NiRu4Al5 (P3m1) by PET-OMat-S (machine-learned potential) => cell volume V (Z = 1) 141.3 Å³, volume per atom 14.13 Å³
Rb2Li4PSb (Pmm2) by HSE06 => cell volume V 211.1 Å³, number of atoms in the cell 8, volume per atom 26.39 Å³
BaMgPO4F (C2/c) by WC => cell volume V (32 atoms) 423.4 Å³
TiRhAu (C2/c) by SG4 => cell volume V 182.5 Å³, number of formula units Z 4, volume per atom 15.21 Å³